Simulation summary

- KCuCl₂ (space group R3̄m, rhombohedral), +2% biaxial (0001) strain at constant perpendicular cell length: WC calculated Eg (direct) 3.468 eV
- CISb (space group Pmmn, orthorhombic): TASK calculated Eg (direct) 2.781 eV
- Zn₂GeTe₄(101) (space group I4̄2m, tetragonal), 16.0 Å thick: HSEsol calculated Eg (direct) 1.733 eV
- Cs₂NaAlCl₆ (space group Fm3̄m, cubic): HSE calculated Eg (direct) 5.496 eV
- C₁₀H₇Bi₃ (space group P1̄, triclinic), in the unit cell of C₁₀H₇Sb₃: B3LYP (remark: doubtful: the k-mesh, or the interpolation on it, may be too coarse) calculated Eg (direct) 1.400 eV
- Ga₆AsP₃Sb₂ (space group P1, triclinic): HSE calculated Eg (direct) 1.319 eV
- In₃Ga₄P₆As (space group Cm, monoclinic), (100) in-plane biaxial strain of -1.5%: HSE calculated Eg (direct) 1.875 eV
- Ga₂B₃N₅ (space group Cm, monoclinic), +1.5% biaxial (010) strain at constant perpendicular cell length: HSE calculated Eg (direct) 4.976 eV, strain energy 7.881 meV/atom, average in-plane stress (σxx + σyy)/2 (tensile > 0) 11.06 GPa
- CH₂ClI (space group Pna2₁, orthorhombic), (001) in-plane biaxial strain of +0.5%: LDA calculated Eg (direct) 3.521 eV
- Ga₂In₂AlN₅ (space group R3̄m, rhombohedral): r²SCAN calculated Eg (direct) 1.818 eV
- Sr₂CPNIBr (space group Pm, monoclinic): HLE17 calculated Eg (direct) 3.420 eV
- HfSi5C6 (space group R3), -3% biaxial strain in the (0001) plane: WC calculated Eg (direct) 1.998 eV
- Pb2P2O7 (space group C2/m): LC-ωPBE calculated Eg (direct) 9.537 eV, median photon energy of the optical transitions 15.91 eV
- B3 magnesium sulfide: r²SCAN calculated Eg (direct) 4.154 eV
- C5H10N2O5 (space group C2/c), at 1.5 GPa: DD-r2SCANH calculated Eg (direct) 8.829 eV
- Zn3CdO2S2 (space group C2), +3% biaxial strain in the (001) plane, other dimensions held: GW (G0W0 from HSE06) calculated Eg (direct) 2.357 eV
- Pb₂CoNbO₆ (space group Fm3̄m, cubic): M06-SX calculated Eg (direct) 3.355 eV
- CaBi₂ZrO₆ (space group R3, rhombohedral), at 6 GPa: HSE calculated Eg (direct) 4.338 eV
- MgZnTe₂ (space group P4̄m2, tetragonal), (100) in-plane biaxial strain of +1.5%: DD-RSH-CAM calculated Eg (direct) 2.586 eV
- Cs₃Li₃Sb₂ (space group R3̄m, rhombohedral): GW (G0W0 from PBEsol) calculated Eg (direct) 2.234 eV
- CH3F (space group P21/c), at 2 GPa: DD-RSH-CAM (remark: doubtful: the cells may differ in a second way, such as a distortion that only some of them made, so their differences needn't come from the stated change) calculated Eg (direct) 13.06 eV
- HfZr₂C₃ (space group P3m1, trigonal): mTASK calculated Eg (direct) 1.060 eV
- γ-germanium nitride (space group Fd3̄m, cubic): HSE calculated Eg (direct) 3.534 eV
- SrV₂PdSe₈ (space group P3̄, trigonal): LC-ωPBE calculated Eg (direct) 4.953 eV
- InGaS₂(010) (space group P2₁/m, monoclinic), 11.0 Å thick: LDA calculated Eg (direct) 1.614 eV
- tritin tetroxide (space group P2₁/c, monoclinic), +3.6% biaxial (100) strain at constant perpendicular cell length: HSE calculated Eg (direct) 3.075 eV
- geikielite (MgTiO3) (space group R-3), -4.5% uniaxial strain along [0001]: B3PW91 calculated Eg (direct) 5.628 eV [observed: unstrained MgTiO3 (geikielite, R-3): band gap 3.7 eV]
- bismuth telluride (space group R3m, rhombohedral), sheet, number of layers: 2: HSE06+D3 calculated Eg (direct) 1.038 eV, hole conductivity effective mass (directional harmonic mean) 0.559 m_e [observed: bulk Bi2Te3 (R-3m): smallest direct gap 0.18 eV]
- MgCd4S4Te (space group R3m), -1.2% uniaxial strain along [0001]: HISS calculated Eg (direct) 1.276 eV, strain energy 0.836 meV/atom, σ_uniaxial (tensile > 0) -0.836 GPa
- Hf₆N₆TeS₂ (space group P3̄1m, trigonal): AM05 calculated Eg (direct) 0.427 eV
- CsPbInCl₆ (space group P312, trigonal): HSE calculated Eg (direct) 4.820 eV
- scandium(III) selenide, sheet, parallel-stacked bilayer, Se on top of Sc: LDA calculated Eg (direct) 1.800 eV